CaIr₅Si₃ (calcium iridium silicide) (space group Pnma, #62)
functional: PET-MAD, harmonic, at constant volume, on a structure that the potential relaxed and DFT didn't
harmonic heat capacity at 298 K by a learned potential: 201.6 J/(mol K)